We ran r2SCANh on Mg16TcAs7N24 (Pm) and found that its volume of the unit cell is 581.3 Å³ and its number of atoms in the cell is 48.